Ca3C3Cl2 (space group Cmcm)
functional: r2SCAN
unit cell volume: 591.7 Å³
number of formula units Z: 4
volume per atom: 18.49 Å³